{"formula": "orthorhombic Al4 Rh3 W1", "sg": "Pmmm, No. 47", "xc": "PBEsol", "volume of the conventional unit cell (8 atoms) [Å³]": 108.9, "volume per atom [Å³]": 13.61}